Calculated properties

With r2SCAN+rVV10, we obtain for CsSrBi (space group Pnma) a D<sub>calc</sub> of 5.25 g/cc and an atomisation energy per atom of 2.66 eV/atom.
Calculations on NiCrS<sub>2</sub>Cl (space group Pnma) with DFT (r2SCAN) yield a D<sub>calc</sub> of 4.00 g/cc, a decomposition energy (negative if stable) of 66 meV/atom and an atomisation energy per atom of 3.96 eV/atom.
Calculations on ThI₃Br (space group No. 76) with r2SCAN+rVV10 yield a D<sub>calc</sub> of 6.17 g/cc, a decomposition energy (negative if stable) of 15 meV/atom and an atomisation energy per atom of 3.97 eV/atom.
With DFT (r2SCAN), we obtain for RbBaRuO₄ (space group No. 129) a D<sub>calc</sub> of 5.94 g/cc, a decomposition energy (negative if stable) of 7 meV/atom and an atomisation energy per atom of 4.80 eV/atom.
Calculations on RhPS (space group R3) with DFT (r2SCAN) yield a D<sub>calc</sub> of 6.06 g/cc, a decomposition energy (negative if stable) of -210 meV/atom and an atomisation energy per atom of 4.79 eV/atom. Experimentally, RhPS (pyrite type) has a density of 6.14 g/cm³ (298 K, X-ray density).
Calculations on Y<sub>4</sub>Pd<sub>3</sub> (space group C2/m) with DFT (r2SCAN) yield a D<sub>calc</sub> of 6.66 g/cc, a decomposition energy (negative if stable) of -2 meV/atom, an atomisation energy per atom of 4.91 eV/atom and a N(E<sub>F</sub>) of 0.67 per eV per atom.
Calculations on La10Te9 (space group P4/m) with r2SCAN+rVV10 yield a D<sub>calc</sub> of 6.36 g/cc, a decomposition energy (negative if stable) of 48 meV/atom, an atomisation energy per atom of 5.11 eV/atom and a N(E<sub>F</sub>) of 0.73 per eV per atom.
Calculations on CsCuNiF6 (space group Imma) with r2SCAN+U yield a D<sub>calc</sub> of 4.63 g/cc and a N(E<sub>F</sub>) of 0.08 per eV per atom.
Calculations on La<sub>2</sub>NCl<sub>3</sub> (space group Ibam) with DFT (r2SCAN) yield a D<sub>calc</sub> of 4.46 g/cc and an atomisation energy per atom of 5.31 eV/atom.
Calculations on V<sub>6</sub>WRe (space group P4/mmm) with DFT (r2SCAN) yield a D<sub>calc</sub> of 10.27 g/cc, an atomisation energy per atom of 5.62 eV/atom and a N(E<sub>F</sub>) of 1.17 per eV per atom.
Calculations on ScCo<sub>3</sub>C (space group Pm-3m) with DFT-PBEsol yield a D<sub>calc</sub> of 7.30 g/cc and a N(E<sub>F</sub>) of 0.27 per eV per atom.
Calculations on BeB<sub>2</sub>O<sub>4</sub> (space group I-42d) with DFT-PBE yield a D<sub>calc</sub> of 3.35 g/cc, a decomposition energy (negative if stable) of 113 meV/atom and an atomisation energy per atom of 6.46 eV/atom.
Calculations on Li<sub>4</sub>Y<sub>3</sub>Al<sub>7</sub> (space group Immm) with DFT-PBE yield a D<sub>calc</sub> of 2.95 g/cc, a decomposition energy (negative if stable) of 100 meV/atom, an atomisation energy per atom of 3.35 eV/atom and a N(E<sub>F</sub>) of 0.58 per eV per atom.
With DFT (r2SCAN), we obtain for LiGaSn (space group P63mc) a D<sub>calc</sub> of 5.16 g/cc, a decomposition energy (negative if stable) of 14 meV/atom, an atomisation energy per atom of 2.86 eV/atom and a N(E<sub>F</sub>) of 0.067 per eV per atom.
With DFT (r2SCAN), we obtain for CdMnO<sub>3</sub> (space group Pnma) a D<sub>calc</sub> of 7.02 g/cc, a decomposition energy (negative if stable) of 76 meV/atom and an atomisation energy per atom of 4.26 eV/atom.
With r2SCAN+rVV10, we obtain for cubic double perovskite Ba<sub>2</sub>ScTaO<sub>6</sub> a D<sub>calc</sub> of 7.16 g/cc and an atomisation energy per atom of 6.98 eV/atom.